When NaCaYCdF8 (space group I-4m2) is calculated with r2SCAN, the effective mass of holes in the a–b plane is 2.6 m₀ and the c-axis hole effective mass is 15 m₀.